Computed values

1. P21/c La2SiO5(010) on P-4m2 CdZnTe2(100) [zincblende (110)]: r²SCAN+rVV10 with HSE06 band edges valence band step from CdZnTe₂ to La₂SiO₅ -3.06 eV, conduction band step from CdZnTe₂ to La₂SiO₅ 1.66 eV